Simulation summary

LaNi4Pt (Cmmm, No. 65) by r²SCAN (remark: metallic, and in good metals electrons carry most of the heat) → bulk over shear modulus 2.30, longitudinal sound speed 4.85 km/s, transverse sound speed 2.55 km/s, mean sound speed 2.85 km/s, Debye temperature 345 K, minimum lattice thermal conductivity 0.91 W/(m K)
AgMnO2 (C2/m, No. 12) by r2SCAN+U → bulk over shear modulus 3.38, longitudinal sound speed 5.14 km/s, transverse sound speed 2.37 km/s, mean sound speed 2.67 km/s, Debye temperature 341 K, minimum lattice thermal conductivity 1.0 W/(m K)